Formula & Symmetry & Method & Hole self-trapping energy [eV] & ε$_{STH}$ − ε$_{VBM}$ [eV] \\
\hline
Ca1 Cl6 Cs2 Mg1 & #164 & r²SCAN+rVV10 & 0.84 & 2.59 \\
BaBr$_{2}$·H$_{2}$O & #11 & r²SCAN & 0.80 & 2.31 \\